Calculations on Ta3B2(100) on a strontium orthotitanate (110) substrate with r²SCAN+rVV10 with HSE06 band edges (remark: this method failed a lab check: a barrier's change between two metals on one substrate) yield an electron barrier of -0.01 eV and a hole barrier of 3.54 eV.
With r²SCAN+SOC, we obtain for holes in B2 TiFe (remark: The undoped crystal's own electrons and holes change the coefficient by 10 μV/K or more up to 10²¹ per cm³ at 300 K, up to 10²¹ at 600 K and up to 10²¹ at 900 K, and the second set's often at heavier doping and lower temperature too. Those values hang on the overlap, and on giving electrons and holes the same relaxation time. HSE06 gives these bands no gap) a Seebeck coefficient at 300 K (doping 1e+18 per cm³) of 4 μV/K, a Seebeck coefficient at 300 K (doping 1e+19 per cm³) of 4 μV/K, a Seebeck coefficient at 300 K (doping 1e+20 per cm³) of 4 μV/K and a Seebeck coefficient at 300 K (doping 1e+21 per cm³) of 5 μV/K.
Calculations on CsPu3O9 (space group P-1) with r²SCAN+U yield an energy of formation of -2.66 eV/atom.
With r²SCAN+rVV10, we obtain for IrAgBi6 (space group C2/m) a plasma frequency of 2.81 eV, a rms Fermi velocity of 4.62 ×10⁵ m/s, a resistivity times mean free path of 31.7 ×10⁻¹⁶ Ω m², a lowest plasma frequency of 2.53 eV, a highest plasma frequency of 3.00 eV and a resistivity times mean free path along best axis of 28.9 ×10⁻¹⁶ Ω m².
With r²SCAN's bands fitted to HSE06's (with spin-orbit coupling), we obtain for GaGe2SbTe6 (space group R3) (temperature: 600, bands: hse06, carriers: electrons, doping: 19) a band gap of the bands used, in HSE06 with spin-orbit coupling of 0.67 eV.
With r²SCAN, we obtain for ScW5 (space group C2/m) a computed band gap of 0.00 eV.
With r²SCAN, we obtain for KLaFe(CN)6 (space group P-31c) a rms displacement at 298 K (K, c) of 0.223 Å, a rms displacement at 298 K (K, perpendicular to c) of 0.152 Å, a rms displacement at 298 K (La, c) of 0.147 Å, a rms displacement at 298 K (La, perpendicular to c) of 0.129 Å, a rms displacement at 298 K (Fe, c) of 0.104 Å and a rms displacement at 298 K (Fe, perpendicular to c) of 0.119 Å.
Calculations on Sb0.29Te0.71 glass with r²SCAN with HSE06's shift (remark: a learned potential made the glass; this method failed a lab check: Tauc gap, between like materials) yield a computed Tauc gap of 0.621 eV.
Calculations on La2Co4GaAl (space group P-3m1) with r²SCAN yield an electrons per atom (filled shells, Ga 4s) of 1.2, a band centre from the Fermi level (filled shells, Ga 4s) of -7.24 eV, an electrons per atom (filled shells, Ga 4p) of 2.6, a band centre from the Fermi level (filled shells, Ga 4p) of -2.82 eV, an electrons per atom (filled shells, Al 3p) of 2.5 and a band centre from the Fermi level (filled shells, Al 3p) of -2.66 eV.
With r²SCAN+rVV10, we obtain for ZnIn2SnAs4 (space group I-42m) (T/K = 600) a lattice thermal conductivity within one 100 nm grain (a) of 3.5 W/(m K), a lattice thermal conductivity within one 100 nm grain (b) of 3.5 W/(m K) and a lattice thermal conductivity within one 100 nm grain (c) of 3.4 W/(m K).
With r²SCAN, we obtain for CaPd3As (space group Imma) a mean interband ε2 from 800 to 2500 nm of 25.
With vdW-DF2, we obtain for D023 Pd3In (biaxial ε∥ = -0.5%, (001) plane) a computed band gap of 0.00 eV.